[r2SCAN] titanium diantimonide (TiSb2) (space group I4/mcm, tetragonal), (312) surface: E_surf = 0.91 J/m^2
[HSE06] CdCu2SiTeSe3 (space group Cm, monoclinic), N replacing Te (N_Te): (0/−1) thermodynamic transition level above the valence band edge = 0.06 eV, (0/−1) thermodynamic transition level below the conduction band edge = 1.32 eV